With PBEsol+DMFT, we obtain for Ru4LiGaGe2 [P4/mmm] an electronic heat capacity coefficient γ of 19.472 mJ/(mol K²). Calculations on ordered Mo0.75W0.25 [Fm-3m] with PBEsol+DMFT yield an electronic heat capacity coefficient γ of 1.676 mJ/(mol K²). With PBEsol+DMFT, we obtain for TiAuAl [P-6m2] an electronic heat capacity coefficient γ of 7.974 mJ/(mol K²). With PBEsol+DMFT, we obtain for LiRh2Ga [Fm-3m] an electronic heat capacity coefficient γ of 4.812 mJ/(mol K²). Calculations on HfV3Al2C2 [P3m1] with PBEsol+DMFT yield an electronic heat capacity coefficient γ of 11.944 mJ/(mol K²). Calculations on Ba2MoO4 [I4/mmm] with PBEsol+DMFT yield an electronic heat capacity coefficient γ of 15.260 mJ/(mol K²). With PBEsol+DMFT, we obtain for TiZrSb [I4/mmm] an electronic heat capacity coefficient γ of 10.965 mJ/(mol K²). With PBEsol+DMFT, we obtain for Fe2AlB2 [Cmmm] (+1.8% shear strain between [100] and [001]) an electronic heat capacity coefficient γ of 26.230 mJ/(mol K²). With PBEsol+DMFT, we obtain for Y2Rh [Fm-3m] an electronic heat capacity coefficient γ of 7.362 mJ/(mol K²). Calculations on VSn2TaTe7Se [Pm] (at 2 GPa) with PBEsol+DMFT yield an electronic heat capacity coefficient γ of 14.54 mJ/(mol K²). With PBEsol+DMFT, we obtain for CrMoPt4 [P4/mmm] an electronic heat capacity coefficient γ of 21.744 mJ/(mol K²). Calculations on Mg2Sc2Ti [I4/mmm] (+1.5% shear strain between [001] and [110]) with PBEsol+DMFT yield an electronic heat capacity coefficient γ of 11.055 mJ/(mol K²).